Calculated properties

Calculations on copper metasilicate (No. 51) with r²SCAN+rVV10 yield an energy above the convex hull of 56 meV atom⁻¹, a cohesive energy of the solid of 5.60 eV per atom and a mass per unit volume of 4.14 g/cm3.
Calculations on the (001) surface of La2Pt3CuSi4 (P-4m2) (ending in La over Si) with DFT-r2SCAN yield a work function φ of 2.22 eV.